Calculated properties

BaCuO2 in Cmmm by DFT-PBEsol → unit-cell volume 237.9 Å³, number of formula units Z 4
LiCaN in F-43m by r²SCANh → unit-cell volume 166.8 Å³, number of atoms in the cell 12
RuGe in Pm-3m by DFT (r2SCAN) → conventional cell volume 27.26 Å³, number of atoms in the cell 2
Pb2SnZr3O9 in P-3m1 by r²SCAN+rVV10 → volume of the conventional unit cell (Z = 1) 215.2 Å³
LaHgPb in P6₃mc, no. 186 by LAK → unit cell volume 191.9 Å³, number of formula units Z 2
CsPbI₂Br in Pnma, no. 62 by DFT (r2SCAN) → cell volume V 922.6 Å³, number of atoms in the cell 20
Co₆PdNi in Pmm2, no. 25 by DFT (r2SCAN) → unit-cell volume 90.29 Å³, number of formula units Z 1, volume per atom 11.29 Å³
K2S3 in Cmc21 by PET-OMAD-S (machine-learned potential) → unit cell volume (20 atoms) 522.5 Å³
Na4Mg(C2)(CN2)2 in I4mm by DFT (r2SCAN) → unit-cell volume (Z = 2) 313.3 Å³
cubic Laves phase ScNi₂ by BLYP → unit cell volume 342.7 Å³, number of atoms in the cell 24, volume per atom 14.28 Å³
Li₃CrO₈ in I-42m, no. 121 by DFT-PBEsol → unit-cell volume (Z = 2) 232.0 Å³
TiO₂ (titanium dioxide) in P4₂/nmc, no. 137 by DFT-PBEsol → unit-cell volume (6 atoms) 58.00 Å³